Calculated properties

Na2Pb3Te4 in C2/m / r2SCAN+rVV10 / unit cell volume 673.6 Å³ / number of formula units Z 2
strontium nickel niobate (Sr3NiNb2O9) in P-3m1 / PBE+U / conventional cell volume (15 atoms) 199.2 Å³ / volume per atom 13.28 Å³
Li2ReBr6 in R-3 / rVV10 (remark: not the ground state) / unit cell volume (hexagonal axes) 690.1 Å³ / number of formula units Z 3 / volume per atom 25.56 Å³
PbGe3C2 in P3m1 / DFT-r2SCAN / conventional cell volume (Z = 1) 107.3 Å³